Computed values

* FeB-type MnB: r2SCAN energy of formation -0.5 eV/atom; vs expt.: formation enthalpy -75.3 kJ/mol (orthorhombic, 298.15 K)
* CsGaPH (P3m1, #156): RPA@r²SCAN energy of formation -0.4 eV/atom
* CsRbBa3IrTa3O13 (Amm2, #38): r²SCAN+rVV10 energy of formation -2.9 eV/atom
* B11 ZrAg (P4/nmm): r2SCAN energy of formation -0.1 eV/atom
* Zr3PdIn4 (P4/mmm, #123): r2SCAN energy of formation -0.5 eV/atom
* Zn4S2SeTe (Cm, #8): LDA energy of formation -0.7 eV/atom
* Zn3InGaSe6 (R3, #146): PBEsol energy of formation -0.6 eV/atom
* TiInC (Pmmn): r2SCAN energy of formation -0.6 eV/atom
* Ba2FeCd (R3m, #160): SCAN+rVV10 (remark: doubtful: it includes the strain energy of another functional's geometry) energy of formation 0.2 eV/atom
* V3SnO8 (Immm, #71): HSE06 energy of formation -2.3 eV/atom
* Ca2Ag2BiSb (Pmc21, #26): r²SCAN+D3(BJ)-ATM energy of formation -0.7 eV/atom
* C6H12N4O8Ge (P-1, #2): PBEsol+D3(BJ) (remark: doubtful: it includes the strain energy of another functional's geometry) energy of formation -0.4 eV/atom
* YAg(IO3)4 (Cc, #9): r²SCAN+rVV10 energy of formation -0.9 eV/atom
* CrRu6Pd2 (Immm, #71): MACE-MPA-0 (machine-learned potential) energy of formation 0.1 eV/atom
* Hf2Au2InGa (R3m, #160), m/n superlattice, m = 1, n = 1: SCAN energy of formation -0.7 eV/atom
* RbK3S2 (P-4m2, #115): r²SCAN+rVV10 energy of formation -1.3 eV/atom